PET-MAD, harmonic, on a structure that the potential relaxed and DFT didn't gives Ga2Sn2O5 (Pbcn) a ratio of the lowest phonon gap's upper edge to its lower (1 if there is no gap) by a learned potential of 1, a zero-point energy by a learned potential of 60.3 meV per atom and a vibrational entropy at 298 K by a learned potential of 198.9 J/(mol K).